DFT results

| compound | symmetry | theory | result |
|---|---|---|---|
| CaAsH | P21/m | PBEsol+SOC | unit-cell volume 109.5 Å³; number of formula units Z 2 |
| Cu6TiWSe8 | F-43m | PET-OMAD-S (machine-learned potential) | volume of the conventional unit cell (64 atoms) 1352 Å³; volume per atom 21.13 Å³ |
| Cu2CdI4 | I-42m | r2SCAN+rVV10 | cell volume 448.4 Å³; number of atoms in the cell 14 |
| sodium hexafluorocobaltate | P21/c | PBE+U | unit-cell volume 257.4 Å³; number of atoms in the cell 20 |